Simulation summary

At the r2SCAN+U level, CaMnO2 [Pmmn] shows an E<sub>form</sub> of -2.61 eV/atom.
At the r2SCAN+U level, calcite-type VBO<sub>3</sub> [R-3c, No. 167] shows an E<sub>form</sub> of -2.64 eV/atom.
According to r²SCAN, Li<sub>2</sub>AgNpS<sub>4</sub> [P2/m, No. 10] has an E<sub>form</sub> of -1.25 eV/atom.
According to HSE06, AgPtB [P-6m2] (2 + 2 superlattice) (remark: doubtful: it includes the strain energy of another functional's geometry) has an E<sub>form</sub> of 0.28 eV/atom.
According to BEEF-vdW, Rb2MoH4Br2 [I4/mmm] has an E<sub>form</sub> of -0.32 eV/atom.
At the r2SCAN+D4 level, KAg2SbSe4 [I-42m] (remark: doubtful: it includes the strain energy of another functional's geometry) shows an E<sub>form</sub> of -0.43 eV/atom.
According to optPBE-vdW, Hf<sub>2</sub>TaAlC<sub>4</sub> [Pmmm, No. 47] has an E<sub>form</sub> of -0.60 eV/atom.
According to mBEEF, W3Cr5 [P4/mmm] has an E<sub>form</sub> of 0.20 eV/atom.
At the r2SCAN+rVV10 level, C<sub>2</sub>H<sub>7</sub>ClN<sub>4</sub>O<sub>4</sub>S [P-1, No. 2] shows an E<sub>form</sub> of -0.27 eV/atom.
According to r²SCAN, NaBa2LaF8 [I-4m2] has an E<sub>form</sub> of -4.05 eV/atom.
At the MS-PBEl level, CaLa2Cu [R-3m] shows an E<sub>form</sub> of 0.07 eV/atom.
According to PET-OMAD-S+D3(BJ) (machine-learned potential), Sb2S7 [P-1] has an E<sub>form</sub> of -0.11 eV/atom.
According to PBEsol, Ho<sub>4</sub>Sb<sub>3</sub> [I4/mmm, No. 139] has an E<sub>form</sub> of -1.01 eV/atom.
At the HSE06 level, La<sub>2</sub>Mn<sub>2</sub>O<sub>3</sub>Te<sub>2</sub> [Immm, No. 71] shows an E<sub>form</sub> of -2.33 eV/atom.
At the PBEsol level, Tc<sub>6</sub>NiSn [P-6m2, No. 187] shows an E<sub>form</sub> of 0.11 eV/atom.
At the PBEsol+D3 level, Ca<sub>4</sub>CuAg<sub>3</sub>Te<sub>4</sub>F<sub>4</sub> [I-42m, No. 121] (remark: doubtful: it includes the strain energy of another functional's geometry) shows an E<sub>form</sub> of -1.96 eV/atom.
At the PBEsol level, CrTe<sub>2</sub>F [R-3m, No. 166] shows an E<sub>form</sub> of -0.52 eV/atom.
According to r²SCAN, Sr2Ag4GaSn3 [P-4m2] has an E<sub>form</sub> of -0.34 eV/atom.
At the GAM level, Mg4ZnS4Te [Imm2] shows an E<sub>form</sub> of -0.82 eV/atom.
According to r²SCAN, Ba<sub>3</sub>Ni<sub>3</sub>As<sub>4</sub> [Imm2, No. 44] has an E<sub>form</sub> of -0.78 eV/atom.
According to r2SCAN+D3, B1 NaF has an E<sub>form</sub> of -3.00 eV/atom. As measured, it has a formation enthalpy of -576.6 kJ/mol (villiaumite).
At the HSE06 level, Rb<sub>2</sub>HgSnS<sub>4</sub> [C2, No. 5] shows an E<sub>form</sub> of -0.83 eV/atom.
According to LDA, PbHgTe<sub>2</sub> [C2/m, No. 12] (remark: doubtful: it includes the strain energy of another functional's geometry) has an E<sub>form</sub> of -0.18 eV/atom.
At the r²SCAN level, K<sub>2</sub>Hf(AsO<sub>4</sub>)<sub>2</sub> [P-3, No. 147] shows an E<sub>form</sub> of -2.20 eV/atom.
At the PBEsol level, MnFe3 [Pm-3m] (remark: doubtful) shows an E<sub>form</sub> of -0.04 eV/atom.
According to r²SCAN, Y<sub>3</sub>SnS<sub>2</sub> [P-3m1, No. 164] has an E<sub>form</sub> of -1.74 eV/atom.
At the PBEsol level, CaPt<sub>5</sub> [P6/mmm, No. 191] shows an E<sub>form</sub> of -0.50 eV/atom.
At the r2SCAN+rVV10 level, GeSb2Se7 [P-1] shows an E<sub>form</sub> of -0.19 eV/atom.
At the r²SCAN level, Sr<sub>2</sub>NbO<sub>4</sub> [I4/mmm, No. 139] shows an E<sub>form</sub> of -3.04 eV/atom.
According to r2SCAN+rVV10, AlTe [P-6m2, No. 187] has an E<sub>form</sub> of -0.44 eV/atom.
At the r²SCAN level, Y2AlF9 [P-3m1] shows an E<sub>form</sub> of -4.21 eV/atom.
At the PBEsol level, Na<sub>2</sub>InGaTe<sub>4</sub> [I-42m, No. 121] shows an E<sub>form</sub> of -0.49 eV/atom.